## HfVN2 (No. 187)
PBE results
conventional cell volume (Z = 1): 40.93 Å³

## CoTlSi (No. 11)
LDA results
unit cell volume (6 atoms): 95.46 Å³

## HfRhPt (No. 44)
MS-PBEl results
volume of the unit cell (Z = 2): 97.27 Å³
volume per atom: 16.21 Å³

## L12 ScAl3
PBE results
unit-cell volume: 69.24 Å³
number of formula units Z: 1
volume per atom: 17.31 Å³

## MgAu6Bi (No. 123)
r²SCAN results
unit cell volume (Z = 1): 152.2 Å³
volume per atom: 19.03 Å³

## WMoS2Se2 (No. 156)
PBE+D3(BJ) results
volume of the unit cell: 110.7 Å³
number of formula units Z: 1

## HgPb2Sn2Te5 (No. 44)
SevenNet-l3i5 (machine-learned potential) results
conventional cell volume: 664.1 Å³
number of atoms in the cell: 20

## 4H-Cu
vdW-DF-cx results
unit cell volume: 45.65 Å³
number of atoms in the cell: 4
volume per atom: 11.41 Å³

## MgZnAlO2(BO3) (P2/m)
r²SCAN results
cell volume (18 atoms): 163.1 Å³

## KAuF6 (R-3)
r2SCAN+rVV10 results
unit cell volume (hexagonal axes, 24 atoms): 333.6 Å³
volume per atom: 13.90 Å³

## Ru2Cu7 (No. 71)
r²SCAN results
conventional cell volume (18 atoms): 217.7 Å³

## ScCrO3 (No. 62)
r2SCANh results
unit cell volume: 197.8 Å³
number of atoms in the cell: 20
volume per atom: 9.890 Å³

## wurtzite BN
LDA results
cell volume: 23.09 Å³
number of formula units Z: 2

## BaFeO3 (No. 127)
r²SCAN results
volume of the unit cell (Z = 2): 123.5 Å³
volume per atom: 12.35 Å³

## HfWN2 (P-6m2)
PBEsol results
cell volume: 42.48 Å³
number of atoms in the cell: 4
volume per atom: 10.62 Å³

## Mo2N (P63/mmc)
HSEsol results
cell volume V: 69.61 Å³
number of formula units Z: 2

## CsICl6 (No. 148)
PBEsol results
unit cell volume (hexagonal axes, 24 atoms): 735.2 Å³
volume per atom: 30.63 Å³

## CoNi3Si8 (No. 65)
r2SCAN+SOC results
cell volume V (Z = 2): 306.3 Å³
volume per atom: 12.76 Å³

## InGa3P2As2 (No. 8)
MACE-MPA-0+D3(BJ) (machine-learned potential) results
volume of the conventional unit cell: 735.5 Å³
number of formula units Z: 4
volume per atom: 22.98 Å³

## K2O6IBr (No. 8)
PBEsol results
unit cell volume: 337.4 Å³
number of formula units Z: 2

## Cu2PdTe4 (No. 74)
r²SCAN results
volume of the unit cell (28 atoms): 682.9 Å³

## antifluorite Na2S (No. 225)
r2SCAN+rVV10 results
volume of the unit cell (Z = 4): 272.6 Å³

## Ta2Mo8AlNi (No. 2)
PBEsol results
unit cell volume (Z = 1): 183.4 Å³

## Ca2NiN2 (No. 139)
r²SCAN results
unit cell volume: 152.8 Å³
number of formula units Z: 2